Computed values

* TiWCo₂ in P4/mmm: GGA-PBEsol volume of the conventional unit cell 50.38 Å³, number of formula units Z 1
* BaSrTe₂O₆ in R3̄: HISS cell volume V (hexagonal axes, 30 atoms) 580.1 Å³
* Cd₂Zn₂SSe₃ in Amm2: HSE cell volume 401.2 Å³, number of formula units Z 2, volume per atom 25.07 Å³
* Li3NbO4 in I4/mmm: PET-OMAD-S (machine-learned potential) cell volume (16 atoms) 141.6 Å³, volume per atom 8.853 Å³
* NaBa₄TlBi₄ in I222: r²SCAN+rVV10 cell volume V (Z = 2) 807.2 Å³, volume per atom 40.36 Å³
* LaAg₂Al₃ in P6/mmm: r²SCAN cell volume (6 atoms) 119.0 Å³
* NiB in Cmcm: GGA-PBEsol volume of the conventional unit cell (Z = 4) 62.80 Å³
* In2Al2PAs3 in P-4m2: r²SCAN unit cell volume (8 atoms) 199.0 Å³
* hcp Al in P63/mmc: BEEF-vdW volume of the unit cell 32.82 Å³, number of atoms in the cell 2
* AgGe₂As₃ in Imm2: GGA-PBEsol volume of the unit cell 284.2 Å³, number of formula units Z 2
* BeZn₃Se₂Te₂ in Pmm2: r²SCAN-L unit cell volume 193.4 Å³, number of atoms in the cell 8
* In₂Cr₂O₇ in R3̄m: PBE+U volume of the unit cell (hexagonal axes, 66 atoms) 744.5 Å³